Calculated properties

- Ba2CuAu2 in C2/m: DFT (r2SCAN) 5p orbital population per Ba atom (occupied states) 6.0, centroid of the occupied Ba 5p PDOS (EF = 0) -14.11 eV, 3d orbital population per Cu atom (occupied states) 9.9, centroid of the occupied Cu 3d PDOS (EF = 0) -2.59 eV, 5d orbital population per Au atom (occupied states) 9.8, centroid of the occupied Au 5d PDOS (EF = 0) -4.64 eV
- Au6CuMg5 in Immm: DFT (r2SCAN) 3d orbital population per Cu atom (occupied states) 9.8, centroid of the occupied Cu 3d PDOS (EF = 0) -2.50 eV, 5d orbital population per Au atom (occupied states) 9.8, centroid of the occupied Au 5d PDOS (EF = 0) -5.05 eV
- Rh2ZnGa in Pmma: DFT (r2SCAN) 4p orbital population per Ga atom (occupied states) 2.2, centroid of the occupied Ga 4p PDOS (EF = 0) -4.21 eV
- Np3SrRb4O12 in Im-3m: r²SCAN+U 2p orbital population per O atom (occupied states) 4.7, mean energy of the filled oxygen 2p states measured from the valence band edge -1.91 eV
- Rb2Zn2Te3 in C2/m: r²SCAN+rVV10 5p orbital population per Te atom (occupied states) 5.1, mean energy of the filled tellurium 5p states measured from the valence band edge -2.38 eV
- Ni4MnV in C2/m: DFT (r2SCAN) 3d orbital population per V atom (occupied states) 3.9, centroid of the occupied V 3d PDOS (EF = 0) -2.34 eV, 3d orbital population per Mn atom (occupied states) 5.7, centroid of the occupied Mn 3d PDOS (EF = 0) -2.74 eV, 3d orbital population per Ni atom (occupied states) 8.8, centroid of the occupied Ni 3d PDOS (EF = 0) -2.07 eV
- Ru3PtY2Ba6O18 in P3m1: DFT (r2SCAN) 5p orbital population per Ba atom (occupied states) 5.9, mean energy of the filled barium 5p states measured from the valence band edge -12.16 eV, 4d orbital population per Y atom (occupied states) 1.3, mean energy of the filled yttrium 4d states measured from the valence band edge -3.77 eV, 5d orbital population per Pt atom (occupied states) 7.5, mean energy of the filled platinum 5d states measured from the valence band edge -4.34 eV
- GaIr4La in P6/mmm: DFT (r2SCAN) 4s orbital population per Ga atom (occupied states) 1.1, centroid of the occupied Ga 4s PDOS (EF = 0) -7.44 eV, 4p orbital population per Ga atom (occupied states) 2.2, centroid of the occupied Ga 4p PDOS (EF = 0) -4.12 eV
- Sn2GaNa5 in P2_1/m: DFT (r2SCAN) 4s orbital population per Ga atom (occupied states) 1.3, mean energy of the filled gallium 4s states measured from the valence band edge -6.41 eV, 4p orbital population per Ga atom (occupied states) 2.3, mean energy of the filled gallium 4p states measured from the valence band edge -2.47 eV, 5s orbital population per Sn atom (occupied states) 1.5, mean energy of the filled tin 5s states measured from the valence band edge -6.71 eV
- SnCuAsSe3 in P2_1/m: DFT (r2SCAN) 3d orbital population per Cu atom (occupied states) 9.7, mean energy of the filled copper 3d states measured from the valence band edge -2.26 eV, 5s orbital population per Sn atom (occupied states) 1.9, mean energy of the filled tin 5s states measured from the valence band edge -6.05 eV, 5p orbital population per Sn atom (occupied states) 1.8, 4s orbital population per As atom (occupied states) 1.9
- Y3Sb2Se in P-3m1: r²SCAN+rVV10 4d orbital population per Y atom (occupied states) 2.0, centroid of the occupied Y 4d PDOS (EF = 0) -3.33 eV, 5s orbital population per Sb atom (occupied states) 1.5, centroid of the occupied Sb 5s PDOS (EF = 0) -9.74 eV, 5p orbital population per Sb atom (occupied states) 3.9, centroid of the occupied Sb 5p PDOS (EF = 0) -2.85 eV
- AgPd4Ca in F-43m: DFT (r2SCAN) 4d orbital population per Pd atom (occupied states) 9.4, centroid of the occupied Pd 4d PDOS (EF = 0) -2.63 eV, 4d orbital population per Ag atom (occupied states) 9.9, centroid of the occupied Ag 4d PDOS (EF = 0) -4.22 eV